{"formula": "Cl1 Nb1 Se1", "sg": "R3m", "xc": "r²SCAN+rVV10", "electron effective mass [mₑ]": 0.78}
{"formula": "Al3 As1 In1 Sb3", "sg": "Pm", "xc": "r²SCAN", "average bond length from Al to its 4 closest atoms [Å]": 2.638}
{"formula": "Cs2SnW3O12", "sg": "C2", "xc": "r²SCAN shifted to the HSE06 gap", "n∞": 2.03, "electronic contribution to the dielectric constant": 4.10, "n(589 nm)": 2.08, "static electronic birefringence": 0.071, "birefringence value (Δn) at λ = 589 nm": 0.078, "νd": 25}
{"formula": "Ga4 Sn1", "sg": "I4/mmm", "xc": "r²SCAN", "density of electronic states at εF [per eV per atom]": 0.36}
{"formula": "Ca3 O7 Si2", "sg": "P2₁/c", "case": "substitutional N impurity at the O site (N(O))", "xc": "r²SCAN, against HSE06's band edges", "donor transition level below the conduction band minimum [eV]": 5.52, "defect emission peak energy [eV]": 2.74, "classical capture barrier [eV]": 1.43}
{"formula": "Au4 K4 Si1 Sn1", "sg": "C2", "xc": "PET-MAD-S 1.6 (machine-learned potential)", "arithmetic mean of the Voigt and Reuss shear moduli [GPa]": 11.55, "E_Hill [GPa]": 30.64, "Poisson's ratio from the Hill-averaged bulk and shear moduli": 0.326, "longitudinal wave velocity of the polycrystalline aggregate [km/s]": 2.624, "isotropic aggregate VS [km/s]": 1.333, "Debye temperature from elastic constants [K]": 146.7}
{"formula": "Co2 Sb2 Ta1 Y1", "sg": "Pmn2₁", "xc": "r²SCAN", "E_hull [meV per atom]": 86, "atomization energy per atom [eV atom⁻¹]": 4.98, "mass density [g cm⁻³]": 9.20, "spin-orbit-corrected formation energy per atom [eV atom⁻¹]": -0.536}
{"formula": "Cs1 O12 P3 U2", "sg": "P2₁/c", "xc": "r²SCAN+U", "effective density of states in the valence band at room temperature [cm⁻³]": 9.4e+20, "separation of the two highest valence bands in the VBM spin channel [eV]": 0.00, "depth of the opposite-spin valence-band top below the VBM [eV]": 2.08}
{"formula": "LaCrSb3", "sg": "Pbcm", "case": "(110) surface, ending in La over Sb, 2 Sb, Sb and LaSb", "xc": "r²SCAN+rVV10", "work function [eV]": 4.03}
{"formula": "Ag3 Pt1 Sn4 Sr2", "sg": "P4̄m2", "xc": "r²SCAN", "bulk resistivity times mean free path along the axis where the product is largest [×10⁻¹⁶ Ω m²]": 37.3}
{"formula": "Ga2 S3", "sg": "Imm2", "case": "(100) face, Ga2 S3 termination above Ga2 S3, from the bulk band edges", "xc": "r²SCAN", "CBM depth below vacuum [eV]": 4.14}
{"formula": "Fe5 Ni1 Rh2", "sg": "I4/mmm", "xc": "r²SCAN", "elastic shear modulus [GPa]": 88.9, "Young's modulus [GPa]": 232, "Poisson ratio (ν)": 0.31, "mass density [g cm⁻³]": 9.01, "hydrostatic bulk modulus [GPa]": 198, "universal elastic anisotropy (AU)": 0.64}